DFT results

CaLa$_{2}$MgN (#123)
functional: r²SCAN+rVV10
energy above hull: 39 meV/atom
cohesive energy: 4.12 eV/atom
states at Fermi level: 0.84 per eV per atom
unenhanced Sommerfeld coefficient: 9.95 mJ/(mol K²)
density: 4.43 g/cm³